Simulation summary

Compound, Space group, System, measured, Method, Remark, Result
CsCa(N3)3·H2O, P-1, -, -, HSE, -, calculated direct gap Eg^dir 5.41 eV; calculated SOC-corrected band gap 5.41 eV
cubic perovskite RbMgF3, -, hole carriers, -, r2SCAN+SOC, -, (S²σ/τ)_max at room temperature 31 ×10¹⁰ W/(m K² s); (S²σ/τ)_max at T = 600 K 49 ×10¹⁰ W/(m K² s); (S²σ/τ)_max at T = 900 K 55 ×10¹⁰ W/(m K² s)
Sn2GeI6, Fddd, -, -, r2SCAN+rVV10, -, net spin moment 0.00 μ_B/atom
PbGe6O14, C2/m, (172) face, -, r2SCAN+rVV10, -, surface semi-local DFT ionization potential (IP) 7.89 eV; surface electron affinity at the semilocal level 6.30 eV
Ba8RhAu2Zn, P2/m, -, -, r²SCAN, -, ΔHf -0.36 eV atom⁻¹
TiTaO4, I41/a, under 20 GPa, -, GGA-PBEsol, -, density of states within about 0.4 eV of the Fermi energy 0.580 states/eV per atom; spin polarization near the Fermi level 61.40 %; maximum local spin moment 0.557 Bohr magnetons
Fe3Pt2Co3, P-4m2, -, -, r²SCAN, -, ΔHf -0.18 eV atom⁻¹
CaLaIrZn, Amm2, -, -, HSE, without LO-TO splitting, highest phonon wavenumber at q = 0 (without LO–TO splitting) 196 cm⁻¹
GeMoTe3, R-3, -, -, r²SCAN, -, net spin moment 0.59 μ_B/atom
guanajuatite (Bi2Se3), -, -, "Bi2Se3 (tetradymite, R-3m): band gap = 0.27 eV (298 K)", DD-r2SCANH, -, calculated energy gap 1.51 eV
In3SbSeS, Cmcm, -, -, r²SCAN, -, density of states within about 0.4 eV of the Fermi energy 0.297 states/eV per atom; highest Γ-point phonon frequency of the simulation cell 223.8 cm⁻¹
CaSn0.25Zr0.75O3, Pnma, random alloy, -, r²SCAN, -, average Sn–O bond length 2.07 Å; average Zr–O bond length 2.10 Å
cubic ZnS, -, "point defect N_{S}, under the most favorable growth conditions for the defect", -, r2SCAN with HSE06 band edges, further charges may be stable, formation energy for EF in the middle of the band gap 1.57 eV
ZnInAsSe, R3m, -, -, r2SCAN and r2SCAN+rVV10, -, maximum polar-mode LO frequency ωLO 254 cm⁻¹
TiMo, Cmmm, -, -, r²SCAN, -, ΔHf -0.07 eV atom⁻¹
ThRhSb, F-43m, "temperature: 900, bands: hse06, carriers: holes, doping: 19", -, perturbation theory (r2SCAN), -, electronic contribution to the dielectric constant as entered in AMSET 18.0
In3O2F5, Pnma, absolute temperature 600 K, -, r²SCAN, -, cutoff frequency for 50% of the phonon heat transport in 100 nm grains 71 cm⁻¹; cutoff frequency for 90% of the phonon heat transport in 100 nm grains 235 cm⁻¹
LiNiGa, P63/mmc, -, -, r²SCAN, -, "absorption cross section per particle volume (C_abs/V) for a small sphere immersed in water, 400 to 700 nm 25 μm²/μm³; absorption cross section per particle volume (C_abs/V) for a small sphere immersed in water, 700 to 1350 nm 4.5 μm²/μm³"
AgCr(SO4)2, C2/m, -, -, r2SCAN+U, -, net spin moment 0.00 μ_B/atom
TiS2, P63mc, electrons, -, HSE06+SOC, -, (S²σ/τ)_max at room temperature 47 ×10¹⁰ W/(m K² s); (S²σ/τ)_max at T = 600 K 89 ×10¹⁰ W/(m K² s); (S²σ/τ)_max at T = 900 K 130 ×10¹⁰ W/(m K² s)
ZnCm6Si2S14, P3, -, -, r²SCAN, -, formation energy relative to the convex hull 0.0 meV/atom; cohesive energy Ec 5.04 eV atom⁻¹; theoretical density 6.84 g/cm^3; total moment μ_tot 0.00 μB per formula unit; ΔEf with SOC -1.763 eV atom⁻¹
TiP-type HfP, -, -, -, r²SCAN, -, ħω_max 51 meV
Y6TeO12, R-3, -, -, r²SCAN, -, ε∞ (r2SCAN) 3.86
WC-type MoC, -, +1% (10-10) biaxial strain, -, HSE, -, softest optical mode frequency at q = 0 (negative if unstable) 504.2 cm⁻¹